With r²SCAN, with faces that a learned potential relaxed and DFT didn't, we obtain for RbTi2O4 in P-1 an energy of formation of a 5 nm nanocrystal based on surface slabs optimised with an ML potential instead of DFT of -2.903 eV per atom.

With r²SCAN, with faces that a learned potential relaxed and DFT didn't, we obtain for ErCu2Al3 in P6/mmm an energy of formation of a 5 nm nanocrystal based on surface slabs optimised with an ML potential instead of DFT of -0.273 eV per atom.

Calculations on Pd5S2 in C2/c with r²SCAN+rVV10, with faces that a learned potential relaxed and DFT didn't yield an energy of formation of a 5 nm nanocrystal based on surface slabs optimised with an ML potential instead of DFT of -0.117 eV per atom.

With r²SCAN, with faces that a learned potential relaxed and DFT didn't, we obtain for SrCaY2Co2Ru2Si4 in P2221 an energy of formation of a 5 nm nanocrystal based on surface slabs optimised with an ML potential instead of DFT of -0.468 eV per atom.